formula & space group & theory & volume of the unit cell (Z = 1) [Å³] & volume per atom [Å³] \\
\hline
GaPtSc$_{2}$ & P4/mmm & r2SCAN+rVV10 & 72.26 & 18.07 \\